Computed values

Pt₃Bi₄Te₂ (space group P31m) by r2SCAN+rVV10 -> layer strain upon isolation from the bulk 0.6 %, basal spacing of the crystal 5.46 angstrom, minimum interlayer atom–atom distance 3.46 angstrom